r2SCAN with HSE06 band edges run on beta-O2Pt (Pnnm), Cu interstitial defect (Cu_i), in equilibrium with the competing phases the host would decompose into finished: formation energy for EF in the middle of the band gap = 3.41 eV
r2SCAN with HSE06 band edges run on ZnPdF6 (R-3), S on F's site, in the growth that favours it most (remark: further charges may be stable) finished: formation energy for EF in the middle of the band gap = 6.30 eV
r2SCAN with HSE06 band edges run on vysotskite (PdS) (P42/m), H interstitial defect (H_i), optimal growth conditions for forming the defect finished: formation energy for EF in the middle of the band gap = 0.57 eV
r2SCAN+rVV10 with HSE06 band edges run on C14H14BrNO5 (P21), missing C atom (v_C), 2a site at x = 0.17, y = 0.65, z = 0.69, in equilibrium with the competing phases the host would decompose into finished: formation energy for EF in the middle of the band gap = 0.79 eV
r2SCAN with HSE06 band edges run on Mg3S4Zn (P-43m), antisite Zn on the Mg sublattice (Zn_Mg), optimal growth conditions for forming the defect finished: formation energy for EF in the middle of the band gap = 0.00 eV
r2SCAN with HSE06 band edges run on Bi3InMo2O12 (C2/c), F replacing O (F_O), Wyckoff site 8f, x = 0.05, y = 0.29, z = 0.53, optimal growth conditions for forming this defect (remark: further charges may be stable) finished: formation energy for EF in the middle of the band gap = -0.46 eV
r2SCAN with HSE06 band edges run on Mg3O4Zn (Pm-3m), Li replacing Zn (Li_Zn), optimal growth conditions for forming the defect (remark: further charges may be stable) finished: formation energy for EF in the middle of the band gap = -0.88 eV
r2SCAN+rVV10 with HSE06 band edges run on C6H12O2 (P-1), Cl replacing O (Cl_O), Wyckoff 2i, x = 0.37, y = 0.2, z = 0.49, at equilibrium with the decomposition phases finished: formation energy for EF in the middle of the band gap = 2.23 eV
r2SCAN with HSE06 band edges run on AgCuIn2S4 (I-42m), S vacancy, in the growth that favours it most (remark: further charges may be stable) finished: formation energy for EF in the middle of the band gap = 1.39 eV
r2SCAN with HSE06 band edges run on N2O6Sr (Pa-3), Li interstitial defect (Li_i), in equilibrium with the competing phases the host would decompose into (remark: further charges may be stable) finished: formation energy for EF in the middle of the band gap = 0.64 eV
r2SCAN with HSE06 band edges run on K2Na4Be2O5 (P42/mnm), interstitial Na, in the growth that favours it most finished: formation energy for EF in the middle of the band gap = 1.15 eV
r2SCAN with HSE06 band edges run on wurtzite-stannite Cu2Se4SiZn, missing Cu atom (v_Cu), optimal growth conditions for forming the defect finished: formation energy for EF in the middle of the band gap = -0.05 eV
r2SCAN with HSE06 band edges run on RuSe2 (Pa-3), Sb replacing Se (Sb_Se), optimal growth conditions for forming the defect finished: formation energy for EF in the middle of the band gap = 1.42 eV
r2SCAN+rVV10 with HSE06 band edges run on La4Bi2S9 (Pnma), S vacancy, site 4c at 0.5 0.25 0.61, in the growth that favours it most (remark: further charges may be stable) finished: formation energy for EF in the middle of the band gap = 0.89 eV
r2SCAN with HSE06 band edges run on Ba2Ga2MgP4 (C2/m), La replacing Ba (La_Ba), optimal growth conditions for forming the defect finished: formation energy for EF in the middle of the band gap = 0.64 eV
r2SCAN+rVV10 with HSE06 band edges run on AgGaTe3Zn (Cm), antisite Zn on the Ga sublattice (Zn_Ga), optimal growth conditions for forming the defect finished: formation energy for EF in the middle of the band gap = -0.14 eV
r2SCAN with HSE06 band edges run on KTaS5 (P21/c), F on S's site, site 4e at 0.45 0.08 0.05, in the growth that favours it most finished: formation energy for EF in the middle of the band gap = 1.30 eV
r2SCAN+rVV10 with HSE06 band edges run on MoSe6W2 (P-6m2), Ni replacing W (Ni_W), optimal growth conditions for forming the defect finished: formation energy for EF in the middle of the band gap = 2.39 eV
r2SCAN with HSE06 band edges run on Ag4CdS7Si2 (Cc), Sr replacing Ag (Sr_Ag), 4a (0, 0.1, 0), allowed μi giving the lowest defect ΔHf finished: formation energy for EF in the middle of the band gap = 1.22 eV
r2SCAN with HSE06 band edges run on B2BiO6Sc (R-3), N replacing O (N_O), optimal growth conditions for forming the defect finished: formation energy for EF in the middle of the band gap = 2.56 eV
r2SCAN with HSE06 band edges run on La4Si2O7S3 (I41/amd), Mg on La's site, site 16h at 0 0.01 0.34, in the growth that favours it most (remark: further charges may be stable) finished: formation energy for EF in the middle of the band gap = 0.89 eV
r2SCAN with HSE06 band edges run on Al2Cu2SSe3 (C2), F replacing S (F_S), optimal growth conditions for forming the defect (remark: further charges may be stable) finished: formation energy for EF in the middle of the band gap = 2.13 eV
r2SCAN with HSE06 band edges run on CaAgScS3 (P21/m), Li on Ca's site, in the growth that favours it most finished: formation energy for EF in the middle of the band gap = -0.07 eV
r2SCAN+rVV10 with HSE06 band edges run on Be(H2PO2)2 (P41212), Al on Be's site, in equilibrium with the phases into which the crystal would decompose finished: formation energy for EF in the middle of the band gap = 1.56 eV